Task: estimate the r2SCAN result for AlAg₅Pd₂ (Pbam).
Answer: hull distance 100 meV per atom, energy of cohesion 3.48 eV/atom, electronic density of states at the Fermi level N(E_F) 0.30 per eV per atom, γ_bare 5.68 mJ/(mol K²) and density 9.95 g/cm³

Q: What does r2SCAN give for Ga₅Pt₂Sc₅ (C2/m)?
A: The hull distance is 60 meV per atom, the energy of cohesion is 4.68 eV/atom, the electronic density of states at the Fermi level N(E_F) is 0.48 per eV per atom, the γ_bare is 13.7 mJ/(mol K²), the density is 7.25 g/cm³ and the energy of formation including the spin-orbit interaction is -0.869 eV/atom.